Calculated properties

With r2SCAN+rVV10 shifted to the HSE06 gap, we obtain for ordered CsBr0.8Cl0.2 (space group Immm) an onset of direct absorption at 1 per μm of 5.65 eV, a calculated onset above band gap of 0.05 eV, an onset of direct absorption at 10 per μm of 6.17 eV, a direct absorption at 589 nm of 0.00 per μm and an efficiency of an ideal solar cell 0.5 μm thick by direct absorption of 0.0 %.
With r2SCAN+rVV10, we obtain for Sn5Se5S (space group C2/m) (remark: has imaginary modes; without LO-TO splitting) a top optical phonon of 156 cm-1.
With r2SCAN meta-GGA, we obtain for GaZnMgAgS4 (space group I-4) a static permittivity of 8.0.
Calculations on BeLi2F4 (space group Fd-3m) with r2SCAN meta-GGA yield a shear modulus of 56 GPa and a Young's modulus of 139 GPa.
With r2SCAN meta-GGA, we obtain for Cu12Ni5La2 (space group R-3m) a ratio of the second-greatest to the greatest of the three principal plasma energies of 0.89, a share of sunlight that a flat surface absorbs of 35 %, a transmittance of daylight through a film 200 nm thick of 0.00 %, a plasmonic quality −ε1/ε2 at 555 nm of 0.36, a reflectance at 555 nm of 61 % and a contrast of the reflectance between polarisations at 555 nm of 7 points.
With r2SCAN+SOC, we obtain for PdC10N2H8I2Cl2 (space group P-1) a r2SCAN gap with the coupling of 2.21 eV.
Calculations on Ir2NiY4 (space group R-3m) with r2SCAN meta-GGA yield a resistivity times mean free path along worst axis of 17.3 ×10⁻¹⁶ Ω m².
Calculations on the (110) surface of Ga2AlN3 (space group Cmc21) with r2SCAN+rVV10 yield a surface energy of 2.37 J/m2.